Task: estimate the PBEsol result for Cs₂HgO₂ [I4/mmm] (remark: without LO-TO splitting).
Answer: highest Γ-point phonon frequency 610 1/cm